Simulation summary

Cu3Au-type Mn3Sb; G0W0@PBEsol; lifetime of electrons at 2 eV by G0W0 from PBEsol 1.9 fs; inelastic mean free path of electrons at 2 eV by G0W0 from PBEsol 0.6 nm; inelastic mean free path of electrons at 5 eV by G0W0 from PBEsol 0.8 nm; lifetime of holes at 2 eV by G0W0 from PBEsol 2.8 fs; inelastic mean free path of holes at 2 eV by G0W0 from PBEsol 0.5 nm; ratio of majority to minority electrons' paths at 2 eV by G0W0 from PBEsol 1.83